{"compound": "Na2Cu4S3", "space_group": "C2/m", "system": "P atom occupying a S lattice site, 4i site, fractional coordinates 0.03, 0, 0.77, growth regime where this defect forms most readily", "method": "r²SCAN with HSE06 band edges", "formation energy with Fermi level in mid gap [eV]": 0.43}
{"compound": "Rb2(OH)Br", "space_group": "P2_1/m", "system": "F atom occupying an O lattice site, at the allowed chemical potentials that minimize its formation energy", "method": "r²SCAN+rVV10 with HSE06 band edges", "formation energy with Fermi level in mid gap [eV]": 1.81}
{"compound": "α-beryllium chloride", "system": "Li atom occupying a Be lattice site, at the allowed chemical potentials that minimize its formation energy", "method": "r²SCAN+rVV10 with HSE06 band edges", "remark": "further charges may be stable", "formation energy with Fermi level in mid gap [eV]": 0.18}
{"compound": "InSiSe3", "space_group": "P-31m", "system": "Si vacancy, in the growth that favours it most", "method": "r²SCAN+rVV10 with HSE06 band edges", "remark": "further charges may be stable", "formation energy with Fermi level in mid gap [eV]": 1.31}
{"compound": "CdC4N2H4Cl2", "space_group": "C2/m", "system": "vacancy on the Cl sublattice, in equilibrium with the competing phases the host would decompose into", "method": "r²SCAN+rVV10 with HSE06 band edges", "remark": "further charges may be stable", "formation energy with Fermi level in mid gap [eV]": 0.28}
{"compound": "ordered BeSiAs1.5P0.5", "space_group": "C2", "system": "P-on-As antisite defect, 4c site at fractional coordinates (0.25, 0.26, 0.77), growth optimized for forming this defect", "method": "r²SCAN with HSE06 band edges", "formation energy with Fermi level in mid gap [eV]": 0.03}
{"compound": "ordered Ge0.125Si0.875", "space_group": "P-43m", "system": "interstitial H, at the allowed chemical potentials that minimize its formation energy", "method": "r²SCAN with HSE06 band edges", "formation energy with Fermi level in mid gap [eV]": 2.06}
{"compound": "1T-zirconium disulfide", "system": "interstitial Li, at the allowed chemical potentials that minimize its formation energy", "method": "r²SCAN+rVV10 with HSE06 band edges", "formation energy with Fermi level in mid gap [eV]": -0.55}